- Mg14CoSn (space group P-6m2): DFT (r2SCAN) volume of the unit cell 343.2 Å³, number of atoms in the cell 16
- gamma-GaSe (space group R3m): HSE06+D3 cell volume (hexagonal axes, 12 atoms) 300.6 Å³
- La2Pd6Sn (space group P-3m1): PET-OMAD-S (machine-learned potential) cell volume (Z = 1) 175.6 Å³
- BaSr2In3 (space group P4/mmm): DFT-PBEsol unit cell volume 200.7 Å³, number of atoms in the cell 6